DFT results

Q: What does r2SCAN give for ScReB2 (Pnma)?
A: The rigidity modulus is 151.2 GPa and the Young's modulus E is 374 GPa.

Q: What does r²SCAN with independent particles and G0W0's gap, at long wavelengths give for Zr2Se3S (R-3m) (gap: G0W0, wavelength: 1550, thickness: 500)?
A: The static refractive index in the independent-particle approximation is 3.05 and the long-wavelength birefringence in the independent-particle approximation is 0.093.